DFT results

We ran GGA-PBE on Li3Ag [Fm-3m] and found that its volume of the conventional unit cell is 271.0 Å³, its number of formula units Z is 4 and its volume per atom is 16.94 Å³.